Calculated properties

r2SCAN+rVV10 run on Al2B2BaO7 in R32 finished: total magnetic moment = 0.00 μB/formula unit
GGA-PBEsol run on CoKNiSe2 in I-4m2 finished: net moment = 0.00 μB/formula unit
r²SCAN run on CrNiO6Y2 in P21/c (remark: other calculations of this phase find no net moment) finished: M_tot per f.u. = 4.0 μB
r²SCAN run on La4RhSi3 in Pmm2 finished: net magnetic moment = 1.08 μB/formula unit
r2SCAN+rVV10 run on Cl2H8N4Zn in C2/m finished: M_tot per f.u. = 0.00 μB
r²SCAN run on B5CLa in P4mm finished: total magnetic moment = 0.00 μB per formula unit
r2SCAN+rVV10 run on Ba6Hf3O14 in C2/m finished: M_tot per f.u. = 0.00 μB
HSE run on Co3Mo in P-6m2 (remark: other calculations of this phase find no net moment) finished: total spin moment = 5.29 μB/formula unit
GGA-PBEsol run on Fe2Co3Ga in P-3m1 finished: total spin moment = 9.61 μB/formula unit
GGA-PBEsol run on GaNb3 in Cmcm finished: total spin moment per formula unit = 0.00 μB
r²SCAN run on CoGa2Ge2Ni4Zn2 in Immm finished: net moment = 0.00 μB/formula unit
r²SCAN run on platinum monosilicide in P4/nmm finished: magnetic moment = 0.00 μB per formula unit
r²SCAN run on gadolinium dioxycarbonate in Cmcm finished: total magnetic moment per formula unit = 0.00 μB
r²SCAN run on La6Ir3Ag in P21/m finished: net moment = 0.00 μB/formula unit
r²SCAN run on BeO3Zn2 in Imm2 finished: net magnetic moment = 0.00 μB per formula unit
r²SCAN run on BiNbO6Ti in P1 finished: total spin moment = 0.00 μB per formula unit
GGA-PBE run on Y2RhPt5 in I4122 finished: magnetic moment = 0.00 μB/formula unit
r²SCAN run on CrCu3Se3Te in R3m (remark: another spin order may be lower) finished: net moment per formula unit = 1.02 μB
r2SCAN+rVV10 run on KNbO6PbTc in P4mm finished: net moment per formula unit = 0.00 μB
DFT-LDA run on FeCoSi in Pnma finished: total magnetic moment per formula unit = 0.68 μB
r²SCAN run on CoIrMgSn in F-43m finished: M_tot per f.u. = 0.00 μB
GGA-PBEsol run on Fe3Ni5Pt2 in P4/mmm (remark: another spin order may be lower) finished: total spin moment = 11.50 μB/formula unit
r²SCAN run on NiPr2Sn6 in Cmmm (remark: 4f moments left out) finished: net moment = 0.00 μB/formula unit
r²SCAN run on Co2La8Si5 in P1 finished: magnetic moment = 0.00 μB/formula unit
r²SCAN run on CrLa2MgO6 in P-1 finished: magnetic moment per formula unit = 0.00 μB
r²SCAN run on YMoO4 in P-1 finished: magnetic moment = 0.00 μB/formula unit
r2SCAN+rVV10 run on CO5Zn3 in P63/mmc finished: net moment = 0.00 μB/formula unit
r²SCAN run on CaGe4LaMn2 in I-4m2 finished: M_tot per f.u. = 0.33 μB
AM05 run on Fe5Sn in P4/mmm (remark: another spin order may be lower) finished: magnetic moment per formula unit = 12.12 μB
r²SCAN run on Co3Mg in Cmcm (remark: the magnetic order is undecided) finished: magnetic moment = 0.00 μB per formula unit
DFT-LDA run on Li6TiY2 in P6/mmm finished: total spin moment = 0.00 μB/formula unit
r2SCAN+rVV10 run on MoO7Y2 in P2/c finished: M_tot per f.u. = 0.00 μB